- Na2SnO3 (space group C2/c, monoclinic), at a temperature of 300 K: r²SCAN phonon frequency below which 50% of the heat is carried 79 1/cm, phonon frequency below which 90% of the heat is carried 199 1/cm